Simulation summary

## R-3 Ba2BiSbO6(10-14) on F-43m AlSb(110)
r2SCAN+rVV10 with HSE06 band edges results
VBO (Ba2BiSbO6 relative to AlSb): -1.14 eV

## InGaSb2 (100) [P-4m2] [zincblende (110)] with an InAs (110) [F-43m] overlayer
HSE06 results
remark: not checked against measurements
VBO (InAs relative to InGaSb2): -0.72 eV
CBO (InAs relative to InGaSb2): -0.54 eV

## P3121 Se(10-10) on I4/mmm Ba2SnO4(001)
r2SCAN+rVV10 with HSE06 band edges results
VBO (Se relative to Ba2SnO4): 1.37 eV
CBO (Se relative to Ba2SnO4): -1.48 eV

## CdO (100) [Fm-3m] with a SrN2O6 (100) [Pa-3] overlayer
r2SCAN+rVV10 with HSE06 band edges results
VBO (SrN2O6 relative to CdO): -3.74 eV
CBO (SrN2O6 relative to CdO): 1.16 eV

## Ga2AsP (100) [P-4m2] [zincblende (110)] with an Y2Ti2O7 (110) [Fd-3m] overlayer
r2SCAN+rVV10 with HSE06 band edges results
VBO (Y2Ti2O7 relative to Ga2AsP): -3.27 eV
CBO (Y2Ti2O7 relative to Ga2AsP): -0.52 eV

## AlGaAs2 (100) [P-4m2] [zincblende (110)] with a CdSnP2 (110) [I-42d] overlayer
r2SCAN+rVV10 with HSE06 band edges results
remark: not checked against measurements
VBO (CdSnP2 relative to AlGaAs2): -0.10 eV
CBO (CdSnP2 relative to AlGaAs2): -0.65 eV

## Cmce Ba2PdF6(100) on F-43m InP(100)
r2SCAN+rVV10 with HSE06 band edges results
VBO (Ba2PdF6 relative to InP): -2.96 eV
CBO (Ba2PdF6 relative to InP): -0.316 eV

## CaHBr (001) [P4/nmm] with a Ba2MgWO6 (100) [Fm-3m] overlayer
r2SCAN+rVV10 with HSE06 band edges results
VBO (Ba2MgWO6 relative to CaHBr): 0.96 eV
CBO (Ba2MgWO6 relative to CaHBr): 0.10 eV

## AlGaN2 (010) [Pmc21] [wurtzite (10-10)] with a Cu2CdSiS4 (110) [Pmn21] overlayer
r2SCAN+rVV10 with HSE06 band edges results
VBO (Cu2CdSiS4 relative to AlGaN2): 1.57 eV
CBO (Cu2CdSiS4 relative to AlGaN2): -0.46 eV

## R-3m YOF(0001) on Fm-3m GeTe(111)
r2SCAN+rVV10 with HSE06 band edges results
VBO (YOF relative to GeTe): -3.39 eV
CBO (YOF relative to GeTe): 2.99 eV

## I-42d ZnGeAs2(110) on I-42d CdSiAs2(110)
r2SCAN+rVV10 with dielectric-dependent hybrid r2SCAN band edges results
remark: not checked against measurements
VBO (ZnGeAs2 relative to CdSiAs2): 0.33 eV
CBO (ZnGeAs2 relative to CdSiAs2): -0.23 eV

## La2Si2O7 (011) [P21/c] with a GaP (110) [F-43m] overlayer
r2SCAN+rVV10 with HSE06 band edges results
VBO (GaP relative to La2Si2O7): 2.31 eV
CBO (GaP relative to La2Si2O7): -2.43 eV

## InGaAs2 (100) [P-4m2] [zincblende (110)] with an Ag3PO4 (110) [P-43n] overlayer
r2SCAN+rVV10 with HSE06 band edges results
VBO (Ag3PO4 relative to InGaAs2): -0.746 eV
CBO (Ag3PO4 relative to InGaAs2): 0.463 eV

## Si (100) [Fd-3m] with a BaO (100) [Fm-3m] overlayer
r2SCAN+rVV10 with HSE06 band edges results
VBO (BaO relative to Si): -2.38 eV
CBO (BaO relative to Si): -0.273 eV

## Ge (100) [Fd-3m] with a MgGeP2 (001) [I-42d] overlayer
r2SCAN+rVV10 results
remark: this method missed its lab check
VBO (MgGeP2 relative to Ge): -0.91 eV
CBO (MgGeP2 relative to Ge): 0.41 eV

## Ba3P2O8 (01-15) [R-3m] with a BaO (100) [Fm-3m] overlayer
r2SCAN+rVV10 with HSE06 band edges results
VBO (BaO relative to Ba3P2O8): 2.17 eV
CBO (BaO relative to Ba3P2O8): -1.67 eV

## F-43m GaP(111)A on F-43m GaAs(111)B, fit 4
r2SCAN+rVV10 with HSE06 band edges results
remark: not checked against measurements
VBO (GaP relative to GaAs): -0.51 eV
CBO (GaP relative to GaAs): 0.39 eV

## Zr3GeO8 (001) [I-42m] with a ZnO (10-10) [P63mc] overlayer
r2SCAN+rVV10 with HSE06 band edges results
VBO (ZnO relative to Zr3GeO8): 1.19 eV
CBO (ZnO relative to Zr3GeO8): -2.01 eV

## In2O3 (110) [Ia-3] with a NaAlF4 (010) [Cmcm] overlayer
r2SCAN+rVV10 with HSE06 band edges results
VBO (NaAlF4 relative to In2O3): -3.32 eV
CBO (NaAlF4 relative to In2O3): 3.37 eV

## RbHgF3 (110) [Pm-3m] with an AlGaAs2 (112) [P-4m2] [zincblende (110)] overlayer
r2SCAN+rVV10 with HSE06 band edges results
VBO (AlGaAs2 relative to RbHgF3): 1.94 eV
CBO (AlGaAs2 relative to RbHgF3): 1.46 eV

## Fm-3m Ar(110) on I-42d CuGaS2(110)
r2SCAN+rVV10 with HSE06 band edges results
VBO (Ar relative to CuGaS2): -5.15 eV
CBO (Ar relative to CuGaS2): 3.08 eV

## Fm-3m PbSe(111) on P63/m Si3N4(10-10)
r2SCAN+rVV10 with HSE06 band edges results
VBO (PbSe relative to Si3N4): 1.25 eV

## SiS2 (100) [Ibam] with a SiGe (110) [F-43m] overlayer, fit 2
r2SCAN+rVV10 with HSE06 band edges results
VBO (SiGe relative to SiS2): 2.49 eV
CBO (SiGe relative to SiS2): -0.375 eV

## Fm-3m Rb2O(100) on R-3m NaTlO2(10-14)
r2SCAN+rVV10 with HSE06 band edges results
VBO (Rb2O relative to NaTlO2): 1.23 eV
CBO (Rb2O relative to NaTlO2): 2.15 eV

## CdSiAs2 (101) [I-42d] with a CdGeAs2 (101) [I-42d] overlayer, fit 2
r2SCAN+rVV10 results
remark: not checked against measurements
VBO (CdGeAs2 relative to CdSiAs2): 0.24 eV
CBO (CdGeAs2 relative to CdSiAs2): -0.76 eV

## Fm-3m NaF(100) on Pm-3m Ca3BiN(100)
r2SCAN+rVV10 with HSE06 band edges results
VBO (NaF relative to Ca3BiN): -7.15 eV
CBO (NaF relative to Ca3BiN): 0.976 eV

## R-3m RbLuS2(10-14) on P4mm BaTiO3(110), fit 3
r2SCAN+rVV10 with HSE06 band edges results
VBO (RbLuS2 relative to BaTiO3): 2.34 eV
CBO (RbLuS2 relative to BaTiO3): 2.29 eV

## Cs2ZrCl6 (111) [Fm-3m] with a CaCd2As2 (0001) [P-3m1] overlayer
r2SCAN+rVV10 with HSE06 band edges results
VBO (CaCd2As2 relative to Cs2ZrCl6): 4.29 eV
CBO (CaCd2As2 relative to Cs2ZrCl6): 0.270 eV

## AlF3 (0001) [R-3c] with a GaS (0001) [P63/mmc] overlayer
r2SCAN+rVV10 with HSE06 band edges results
VBO (GaS relative to AlF3): 8.36 eV
CBO (GaS relative to AlF3): -0.111 eV

## Al2O3 (01-12) [R-3c] with a CaNb2O6 (010) [Pbcn] overlayer
r2SCAN+rVV10 with HSE06 band edges results
VBO (CaNb2O6 relative to Al2O3): -0.599 eV
CBO (CaNb2O6 relative to Al2O3): -3.51 eV

## Si (100) [Fd-3m] with a Tm2O2S (0001) [P-3m1] overlayer, fit 2
r2SCAN+rVV10 with HSE06 band edges results
remark: 4f levels left out
VBO (Tm2O2S relative to Si): -2.31 eV
CBO (Tm2O2S relative to Si): 0.711 eV

## LaAlO3 (110) [Pm-3m] with an InAs (110) [F-43m] overlayer
r2SCAN+rVV10 with HSE06 band edges results
VBO (InAs relative to LaAlO3): 2.65 eV
CBO (InAs relative to LaAlO3): -1.93 eV